{"compound": "Ba2NF", "space_group": "R-3m", "method": "r²SCAN", "remark": "without LO-TO splitting", "highest phonon wavenumber at q = 0 (without LO–TO splitting) [cm-1]": 390}
{"compound": "Cd3ZnS2Te2", "space_group": "R3m", "method": "PET-OMat-S (machine-learned potential)", "V/N [Å³/atom]": 29.4}
{"compound": "Pt2NiTi", "space_group": "P4/mmm", "method": "r²SCAN", "intraband plasma frequency [eV]": 2.57, "Fermi-surface rms average of v_F [×10⁵ m/s]": 5.10, "ρ_0λ product [×10⁻¹⁶ Ω m²]": 43.9, "minimum plasma energy ħω_p [eV]": 2.35, "maximum plasma energy ħω_p [eV]": 2.67, "ρ_0λ along the best axis [×10⁻¹⁶ Ω m²]": 41.4}
{"compound": "α-Ce(SO4)2·4H2O", "system": "conduction-band electrons", "method": "r²SCAN+SOC", "remark": "The undoped crystal's own electrons and holes change the coefficient by 10 μV/K or more up to 10¹⁸ per cm³ at 600 K and up to 10²⁰ at 900 K, and the second set's often at heavier doping and lower temperature too. Those values, of which some even have their sign reversed, hang on the gap, and on giving electrons and holes the same relaxation time. r2SCAN usually makes a gap too narrow. HSE06 gives these bands a gap of 2.56 eV; The electrons are so heavy that they may hop rather than move in bands, which the calculation assumes", "Seebeck coefficient S at T = 300 K and doping concentration 1e+18 cm⁻³ [μV K⁻¹]": -853, "Seebeck coefficient S at T = 300 K and doping concentration 1e+19 cm⁻³ [μV K⁻¹]": -655, "Seebeck coefficient S at T = 300 K and doping concentration 1e+20 cm⁻³ [μV K⁻¹]": -457, "Seebeck coefficient S at T = 300 K and doping concentration 1e+21 cm⁻³ [μV K⁻¹]": -260}
{"compound": "BiZnCu", "space_group": "Cmcm", "system": "two-dimensional (2D) nanosheet, 1 layer", "method": "r²SCAN", "remark": "doubtful: it includes the strain energy of another functional's geometry", "ΔH_f [eV per atom]": 0.05}
{"compound": "GaHf2C(10-11) surface", "space_group": "R-3m", "system": "terminated by Ga over Hf and, on the other side, terminated by Hf over C", "method": "r²SCAN", "average surface formation energy [J/m^2]": 2.36, "mean direction-averaged surface stress (tensile positive) [N/m]": 0.9}
{"compound": "ScTeI", "space_group": "P3m1", "method": "r²SCAN+rVV10", "calculated largest energy gap near the Fermi level [eV]": 1.575, "calculated occupied-unoccupied gap [eV]": 1.575}
{"compound": "HoP5", "space_group": "P21/m", "method": "r²SCAN", "elongation of the Wulff polyhedron": 1.07, "ECS flatness": 1.26, "mean specific surface energy of the Wulff polyhedron [J/m^2]": 0.87, "formation energy at a particle size of 5 nm [eV per atom]": -0.503}
{"compound": "K3BI6", "space_group": "C2/m", "method": "r²SCAN", "magnetization M [μB/atom]": 0.00}
{"compound": "GeSe", "space_group": "R-3m", "system": "valence-band holes", "method": "HSE06+SOC", "Seebeck coefficient S at T = 900 K and doping concentration 1e+18 cm⁻³ [μV K⁻¹]": -86, "Seebeck coefficient S at T = 900 K and doping concentration 1e+19 cm⁻³ [μV K⁻¹]": -35, "Seebeck coefficient S at T = 900 K and doping concentration 1e+20 cm⁻³ [μV K⁻¹]": 152}
{"compound": "AuCs2As", "space_group": "Cmcm", "method": "SG4", "ΔH_f [eV per atom]": -0.42}
{"compound": "Be2BiRbF8", "space_group": "R32", "method": "r²SCAN", "unsigned quadrupole coupling constant (QCC) of Bi [MHz]": 115, "highest nuclear quadrupole resonance frequency of bismuth [MHz]": 19.2, "V_zz(Be) [×10²¹ V/m²]": -0.47, "electric field gradient asymmetry η at the beryllium nucleus": 0.00, "unsigned quadrupole coupling constant (QCC) of Be [MHz]": 0.597, "highest nuclear quadrupole resonance frequency of beryllium [MHz]": 0.299}
{"compound": "NiMnTiHfSi2(10-12) surface", "space_group": "P31m", "method": "r²SCAN+rVV10", "γ_surf [J/m^2]": 2.63}
{"compound": "Mn2Na3SbS6", "space_group": "C2/m", "method": "r²SCAN", "effective mass of electrons [m₀]": 1.30}
{"compound": "graphite (C)", "space_group": "P63/mmc", "system": "+1.2% shear strain between [11-20] and [0001]", "method": "HSE", "calculated band gap [eV]": 0.00, "observed": "unstrained C (graphite, P63/mmc): band gap 0.0 eV (0 K)"}
{"compound": "Li2TiF6", "space_group": "P-31m", "system": "+1.12% shear strain between [0001] and [1-100]", "method": "HSE", "calculated minimum direct energy gap [eV]": 6.979}
{"compound": "HfZrNi2Pd2In2", "space_group": "P-4m2", "method": "r²SCAN", "bulk modulus B [GPa]": 155}
{"compound": "SnMoTi2", "space_group": "Cmcm", "method": "r²SCAN", "per-atom electron population of the occupied Sn(5p) states": 3.1, "centre of gravity of the occupied Sn 5p states with respect to the Fermi energy [eV]": -3.29}
{"compound": "RuKHCl6", "space_group": "P-1", "method": "r²SCAN+rVV10", "convex hull distance ΔE_hull [meV/atom]": 44, "cohesive energy [eV per atom]": 3.07, "crystallographic density D_x [g/cc]": 2.89}
{"compound": "SnTiZrO6", "space_group": "P42nm", "method": "r²SCAN", "avg. Bader vol. (Zr) [Å3]": 10.0, "avg. Bader vol. (Ti) [Å3]": 6.9, "avg. Bader vol. (Sn) [Å3]": 9.9, "avg. Bader vol. (O) [Å3]": 13.2}
{"compound": "ordered Mg0.75Cd0.25Te", "space_group": "P-43m", "system": "magnesium-site nickel", "method": "r²SCAN+rVV10 with HSE06 band edges", "luminescence band width at 300 K for capture of a hole by the defect with charge -1 [eV]": 0.25}
{"compound": "Ti6CsSb8", "space_group": "P6/mmm", "method": "r²SCAN+rVV10", "ΔH_f [eV per atom]": -0.53}
{"compound": "monoclinic Pt3Si", "system": "at 600 K", "method": "r²SCAN", "remark": "metallic, and in good metals electrons carry most of the heat; by r2SCAN, their part is 26 W/(m K) at 300 K; the lattice part leaves out scattering by electrons, so may be too high", "single-grain lattice thermal conductivity κ_l (a axis, 100 nm grain) [W/(m K)]": 1.6, "b-axis κ_ph within one 100 nm crystallite [W/(m K)]": 0.97, "phonon thermal conductivity in the c direction inside one 100 nm grain [W/(m K)]": 1.4}
{"compound": "ordered Sn0.5Si0.5Se2", "space_group": "P-42c", "system": "conduction-band electrons", "method": "HSE06+SOC", "Seebeck coefficient S at T = 300 K and doping concentration 1e+18 cm⁻³ [μV K⁻¹]": -285, "Seebeck coefficient S at T = 300 K and doping concentration 1e+19 cm⁻³ [μV K⁻¹]": -122, "Seebeck coefficient S at T = 300 K and doping concentration 1e+20 cm⁻³ [μV K⁻¹]": -50}